Computed values

[HISS] tetragonal La2AgAl7 (space group #99): volume of the conventional unit cell = 210.4 Å³, number of atoms in the cell = 10
[ωB97X] rhombohedral lithium indate (space group #166): conventional cell volume (hexagonal axes, 12 atoms) = 161.8 Å³
[r2SCAN] tetragonal TmWIr8 (space group #83): cell volume = 151.5 Å³, number of atoms in the cell = 10
[r2SCAN] cubic scandium(III) fluoride: unit cell volume (4 atoms) = 65.44 Å³, volume per atom = 16.36 Å³
[MACE-MPA-0 (machine-learned potential)] orthorhombic Mn2Fe2Ni2Pd (space group #44): unit-cell volume (14 atoms) = 167.6 Å³, volume per atom = 11.97 Å³
[r2SCAN+rVV10] Li3SbSe4 (space group P-43m): unit cell volume (Z = 1) = 243.8 Å³, volume per atom = 30.47 Å³
[r2SCAN] tetragonal CuCd2AlTe4 (space group #121): unit-cell volume (16 atoms) = 497.0 Å³
[PBEsol] rhombohedral BaHfAs2 (space group #166): unit-cell volume (hexagonal axes, Z = 3) = 306.6 Å³
[MACE-MPA-0 (machine-learned potential)] trigonal Ca2IrPtO6 (space group #164): unit cell volume (10 atoms) = 134.9 Å³, volume per atom = 13.49 Å³
[HSE06] monoclinic Th3OsTe2 (space group #12): unit cell volume (Z = 4) = 738.5 Å³, volume per atom = 30.77 Å³
[MS-PBEl] monoclinic Ta2VCN2 (space group #6): unit-cell volume = 65.47 Å³, number of atoms in the cell = 6
[optB88-vdW] CdI2-type stannic selenide: unit cell volume = 82.30 Å³, number of atoms in the cell = 3
[r2SCAN+rVV10] monoclinic digallium tetraiodide (space group #5): cell volume V (12 atoms) = 476.2 Å³
[r2SCAN+rVV10] Nb2Ir2GaBi (space group I-42d): volume of the conventional unit cell = 465.2 Å³, number of formula units Z = 4
[PBEsol] triclinic RbHg (space group #2): unit cell volume (8 atoms) = 324.9 Å³
[PBEsol] cubic WIr3 (space group #221): conventional cell volume = 57.47 Å³, number of atoms in the cell = 4
[LDA] orthorhombic ZrNb3Si4 (space group #25): cell volume = 125.9 Å³, number of atoms in the cell = 8
[SevenNet-0 (machine-learned potential)] rhombohedral HfTaC (space group #160): unit cell volume (hexagonal axes) = 136.1 Å³, number of formula units Z = 3, volume per atom = 15.13 Å³
[RPBE] orthorhombic Cd3Zn3S5Se (space group #25): cell volume = 240.3 Å³, number of formula units Z = 1
[r2SCAN] rhombohedral Nb2Co3Zn2 (space group #166): unit cell volume (hexagonal axes) = 293.6 Å³, number of formula units Z = 3
[AM05] trigonal lanthanum aluminium oxide (space group #156): unit cell volume = 66.21 Å³, number of atoms in the cell = 5
[PBE+D3(BJ)] magnesium monoxide: conventional cell volume = 74.16 Å³, number of atoms in the cell = 8, volume per atom = 9.270 Å³
[r2SCAN+rVV10] B1 lead monotelluride: cell volume V (8 atoms) = 274.7 Å³
[r2SCAN+D3(BJ)] 2H-niobium(IV) sulfide: cell volume V = 117.5 Å³, number of atoms in the cell = 6